First-principles data

| compound | symmetry | system | functional | remark | result |
|---|---|---|---|---|---|
| lanthanum bismuth telluride (La₄Bi₃Te) | I4/mmm | (001) surface plane | r2SCAN+rVV10 | - | surface energy per unit area 0.64 J/m^2 |
| Janus SnSeS | P3m1 | S on Sn's site, in the growth that favours it most | r2SCAN+rVV10 with HSE06 band edges | further charges may be stable | defect formation energy E^f for a mid-gap Fermi level 1.52 eV |
| CuGaSe₂(110) [I4̄2d]/Si(110) [Fd3̄m] interface | - | - | r2SCAN+rVV10 | - | interfacial work of separation 2.05 J/m^2; smallest cross-interface atomic separation 2.23 Å; interface dipole Δ -0.283 eV |
| GeTe3 | Pmm2 | (010) surface | r2SCAN+rVV10 | - | E_vac − EF 4.42 eV |
| intermetallic SrLaAg₂ | P4/mmm | - | r2SCAN | - | dNN(La–Ag) 3.24 Å; dNN(Sr–Ag) 3.46 Å |
| Cs2SeI | I4/mmm | - | r2SCAN+rVV10 | - | formation energy relative to the convex hull 54 meV atom⁻¹; atomization energy per atom 2.86 eV atom⁻¹; ρ 4.51 g/cm3; formation energy E_f calculated with spin–orbit coupling (SOC) -1.430 eV atom⁻¹ |
| Sc5Ir2Sn4 | Pbam | 119Sn Mössbauer spectrum | r2SCAN | - | average isomer shift relative to CaSnO₃ or SnO₂ 1.86 mm/s |
| thallium uranium telluride (Tl₃UTe₄) | P2/c | - | r2SCAN+rVV10 | - | net magnetic moment μ 0.00 μ_B/atom |